crystal & space group & case & functional & remark & result \\
\hline
RhSr$_{2}$O$_{4}$ & I4/mmm & - & DFT (r2SCAN) & - & cell volume per atom 13.7 Å^3/atom \\
CrVC & P3m1 & in the unit cell of HfCrC & DFT (PBEsol) & - & lowest zone-center optical phonon frequency (negative if imaginary) 228.1 cm-1 \\
MnTlSeF$_{2}$ & P4/mmm & - & DFT (r2SCAN) & - & light transmittance τ$_{v}$ of a 10 nm layer 52 %; hyperbolic bandwidth 1.38 eV; mean imaginary dielectric constant ε₂ due to interband transitions at wavelengths of 800 to 2500 nm 0.58 \\
β-Ga$_{2}$O$_{3}$ & C2/m & V$_{Ga}$–H$_{i}$ complex & hybrid DFT (HSE06) & v_Ga–H_i can rearrange into a lower defect; v_Ga can rearrange into a lower defect & binding energy of the complex for n-type limit, E$_{F}$ = E$_{c}$ (positive means attraction) 2.30 eV; binding energy of the complex for neutral pair from neutral constituents (positive means attraction) 4.12 eV \\
Zn$_{2}$GeSiAs$_{4}$ & I$\bar{4}$2m & - & HSE06 + spin-orbit coupling & - & intrinsic thermopower at 300 K with a scattering rate proportional to the density of states -197 uV/K; intrinsic thermopower at 600 K with a scattering rate proportional to the density of states -257 uV/K; intrinsic thermopower at 900 K with a scattering rate proportional to the density of states -215 uV/K \\
Fe$_{31}$Ca & Fm$\bar{3}$m & - & DFT (r2SCAN) & - & cell volume per atom 12.2 Å^3/atom \\
SiTe$_{2}$ & P2$_{1}$/c & free holes & r2SCAN + spin-orbit coupling & The undoped crystal's own electrons and holes change the coefficient by 10 μV/K or more up to 10¹⁸ per cm³ at 900 K, and the second set's often at heavier doping and lower temperature too. Those values hang on the gap, and on giving electrons and holes the same relaxation time. r2SCAN usually makes a gap too narrow. HSE06 gives these bands a gap of 1.17 eV & maximum power factor divided by relaxation time at 600 K 21 ×10¹⁰ W/(m K² s); maximum power factor divided by relaxation time at 900 K 29 ×10¹⁰ W/(m K² s) \\
Bi$_{2}$SnIn & P4/mmm & - & r2SCAN+rVV10 & - & wavelength of the reflectance dip 550 nm; reflectivity at the dip wavelength 77 % \\
Sr3MgCu3 & Cmcm & - & DFT (r2SCAN) & - & unscreened Drude plasma frequency ħω_p 2.89 eV; minimum principal-axis bare plasma energy ħω_p,min 2.38 eV; lowest bulk plasmon energy 7.46 eV; plasmonic FOM (−Re ε/Im ε) at 633 nm 1.2; solar absorptance α$_{s}$ (opaque) 29 %; light transmittance τ$_{v}$ of a 10 nm layer 44 % \\
Pnma GdScO$_{3}$(100) grown on Pm$\bar{3}$m RbCaF$_{3}$(110) & - & - & r2SCAN+rVV10 & - & work per unit area to separate the interface into two free surfaces 1.39 J m⁻²; shortest distance across the interface 2.05 angstrom; interface dipole barrier 0.782 eV \\
GaBiO$_{3}$ & Pmc2$_{1}$ & - & DFT (r2SCAN) & - & VB1–VB2 splitting 0.60 eV \\
LiN$_{3}$·H$_{2}$O & P6$_{3}$/mcm & - & DFT (r2SCAN) & - & 2p orbital population per O atom (occupied states) 5.1; normalized first moment of the occupied O 2p projected density of states about the VBM -4.88 eV; 2p orbital population per N atom (occupied states) 3.3; normalized first moment of the occupied N 2p projected density of states about the VBM -4.53 eV; 1s orbital population per H atom (occupied states) 0.4; normalized first moment of the occupied H 1s projected density of states about the VBM -8.08 eV \\
tetragonal PdS & - & T/K = 600 & DFT (r2SCAN) & - & median free path ℓ of the phonons that carry heat 68 nm; v$_{median}$ of heat-carrying phonons 2.5 km s⁻¹; median relaxation time of heat-carrying phonons 25 ps \\
C$_{13}$H$_{16}$N$_{6}$O & P$\bar{1}$ & - & r2SCAN+rVV10 & - & density-of-states mass of conduction electrons 6.5 m0; effective density of states for electrons at T = 300 K 4.2e+20 cm⁻³; energy distance from the lowest conduction band to the next 0.00 eV; hole effective mass m$_{h}$* 3.9 m0; hole DOS mass m$_{dh}$ 3.8 m0; 300 K effective density of valence-band states N$_{V}$ 1.9e+20 cm⁻³ \\
FeLa$_{3}$O$_{7}$ & Cmcm & - & r2SCAN+U & - & magnetic moment 0.29 μB/atom \\
Sn$_{3}$O$_{4}$ & P4$_{2}$/mbc & - & DFT (r2SCAN) & - & square root of the c-axis mean-square displacement (MSD) of Sn at 298 K 0.091 angstrom; rms displacement of Sn perpendicular to c at 298 K 0.103 angstrom; square root of the c-axis mean-square displacement (MSD) of O at 298 K 0.087 angstrom; rms displacement of O perpendicular to c at 298 K 0.118 angstrom \\
Mo$_{4}$La$_{5}$O$_{16}$ & P1 & - & r2SCAN+U shifted to the HSE06 gap & - & theoretical excess of the optical onset over the energy gap 0.40 eV; direct absorption onset at α = 10 μm⁻¹ 3.77 eV; direct contribution to the absorption coefficient at 589 nm 6.6 per μm; limiting efficiency of a 0.5-micrometre-thick solar cell based on the direct absorption spectrum 17.7 % \\
Mg$_{4}$SiGe$_{3}$N$_{8}$ & P$\bar{4}$ & - & hybrid DFT (HSE06) & - & theoretical E$_{gap}$ 4.49 eV \\
NaLuS2 & R-3m & F on S's site, in the growth that favours it most & r2SCAN with HSE06 band edges & further charges may be stable & defect formation energy at the valence band maximum (q = +1) -2.15 eV; defect formation energy at the valence band maximum (q = 0) 1.08 eV \\
SnAl$_{4}$S$_{7}$ & Pc & - & DFT (r2SCAN) & - & average phonon frequency of the Al atoms 329 cm-1; average phonon frequency of the Sn atoms 84 cm-1; average phonon frequency of the S atoms 253 cm-1 \\
PbLiNaSe$_{2}$ & C2/m & - & r2SCAN+rVV10 shifted to the HSE06 gap & - & b-axis refractive index at 589 nm 2.75; refractive index at 589 nm for light polarized at 46° to a 2.95; refractive index at 589 nm at 38° to the c axis 3.00 \\
Ga$_{3}$CoHf$_{3}$ & C2/m & - & DFT (r2SCAN) & - & 5d orbital population per Hf atom (occupied states) 3.0; occupied Hf 5d band center relative to the Fermi level -2.03 eV; 3d orbital population per Co atom (occupied states) 7.8; occupied Co 3d band center relative to the Fermi level -1.89 eV; 4s orbital population per Ga atom (occupied states) 1.1; occupied Ga 4s band center relative to the Fermi level -6.95 eV \\
ZnMg$_{2}$N$_{2}$ & I4/mmm & - & vdW-DF-C09 & - & cell volume per atom 12.0 Å^3/atom \\
Os$_{2}$ErK$_{3}$O$_{9}$ & P$\bar{3}$m1 & - & DFT (r2SCAN) & - & size of the spin moment μ$_{S}$ per osmium atom with spin-orbit interaction, neglecting 4f moments 0.31 μ_B \\
ZnSe & - & V$_{Zn}$–H$_{i}$ complex & hybrid DFT (HSE06) & shallow levels aren't counted & min. stable charge state -1 e \\
PuMn$_{2}$CsBr$_{8}$ & R$\bar{3}$ & - & hybrid DFT (HSE06) & - & theoretical smallest direct gap 3.17 eV \\
Au$_{7}$Hf$_{2}$Y & P4/nmm & (110) surface & learned potential, on a structure that it relaxed and DFT didn't & - & MLIP adsorption energy of O (MLIP-relaxed structure, no DFT relaxation) -0.79 eV \\
PtPdIrRu & P4mm & - & DFT (r2SCAN) & - & mean imaginary dielectric constant ε₂ due to interband transitions at wavelengths of 800 to 2500 nm 112 \\
Pr2Au5Zn5 & Cmmm & - & r2SCAN+rVV10 & - & cell volume per atom 18.8 Å^3/atom \\
AlGa$_{6}$AsSb$_{6}$ & Imm2 & ε_[100] = -1%, uniaxial & PET-OMAD-S (machine-learned potential) & - & cell volume per atom 27.5 Å^3/atom \\
K$_{2}$AlI$_{6}$O$_{18}$ & R$\bar{3}$ & - & DFT (r2SCAN) & - & E$_{f}$ -0.80 eV per atom \\
NdLa$_{3}$O$_{4}$Se$_{3}$ & Amm2 & - & hybrid DFT (HSE06) & 4f levels left out & theoretical smallest direct gap 2.32 eV \\